| crystal | symmetry | functional | result |
|---|---|---|---|
| O₂Ta | P3̄m1 | LDA | volume of the conventional unit cell 36.33 Å³; number of formula units Z 1 |
| AuBa₂Ga | Amm2 | r2SCAN | volume of the conventional unit cell 275.1 Å³; number of formula units Z 2; volume per atom 34.39 Å³ |
| MnRu₃ | P6₃/mmc | r2SCAN | volume of the conventional unit cell 107.8 Å³; number of atoms in the cell 8; volume per atom 13.47 Å³ |
| LuTi2N | Cmmm | r2SCAN | volume of the conventional unit cell 127.8 Å³; number of atoms in the cell 8 |
| CdIn₄MgSe₈ | F4̄3m | r2SCAN | volume of the conventional unit cell 1478 Å³; number of formula units Z 4 |
| CsCuCl3 | C2221 | BLYP+D3 | volume of the conventional unit cell (Z = 8) 1159 Å³ |
| CdInNb₆ | Pm3̄ | LDA | volume of the conventional unit cell (8 atoms) 140.3 Å³ |
| Nb2Co2Cu | P4/mbm | LDA | volume of the conventional unit cell 132.8 Å³; number of atoms in the cell 10 |
| Ba₂GaGeN | P2₁/m | r2SCAN | volume of the conventional unit cell 270.5 Å³; number of formula units Z 2 |
| fcc In | - | r2SCAN | volume of the conventional unit cell (4 atoms) 105.6 Å³ |
| BaCa₂Pd₂ | C2/m | r2SCAN | volume of the conventional unit cell (Z = 2) 310.0 Å³; volume per atom 31.00 Å³ |
| C₅H₉NO₃S | P1 | HSE06+D3 | volume of the conventional unit cell (19 atoms) 176.2 Å³ |
| ClCrO₄Sr₂ | Pbcm | r2SCAN+U | volume of the conventional unit cell (32 atoms) 556.5 Å³ |
| CoF₆K₂Ni | P4/mmm | CHGNet 0.3.0 (machine-learned potential) | volume of the conventional unit cell 136.7 Å³; number of atoms in the cell 10 |
| As₂Mg₂Zn | Ibam | PBEsol | volume of the conventional unit cell 390.0 Å³; number of formula units Z 4 |
| AlCu₂FeSe₄ | I4̄2m | r2SCAN | volume of the conventional unit cell 343.2 Å³; number of formula units Z 2; volume per atom 21.45 Å³ |
| AlAuBr₃Cl | P1 | r2SCAN+D3(BJ) | volume of the conventional unit cell (Z = 1) 185.9 Å³; volume per atom 30.98 Å³ |
| CoCu₂Ru₂ | Immm | r2SCAN | volume of the conventional unit cell (10 atoms) 126.0 Å³; volume per atom 12.60 Å³ |
| MgO₄SiZn | Cm | rigid-ion Morse (force field) | volume of the conventional unit cell 314.8 Å³; number of atoms in the cell 28 |
| C₆H₁₁NO₅ | P1 | vdW-DF3-opt1 | volume of the conventional unit cell 179.4 Å³; number of formula units Z 1 |
| GeN₂OSi | P2₁ | PBEsol | volume of the conventional unit cell 128.9 Å³; number of formula units Z 2 |
| TiNb2Mo4 | R3m | PBEsol | volume of the conventional unit cell (hexagonal axes) 345.4 Å³; number of atoms in the cell 21; volume per atom 16.45 Å³ |
| Ca₂Te₃Zn | P6₃22 | r2SCAN | volume of the conventional unit cell (Z = 2) 360.2 Å³ |
| GdNiGe3 | Cmmm | r2SCAN | volume of the conventional unit cell 361.4 Å³; number of formula units Z 4 |